Calculated properties

* Y6S5 (C2/m): r2SCAN λep 0.39, proportion of the total e-ph coupling strength λ carried by the three lowest-lying branches 14 %, superconducting critical temperature Tc 0.23 K, anisotropic Tc 0.26 K, McMillan Tc 0.26 K, Allen–Dynes Tc 0.27 K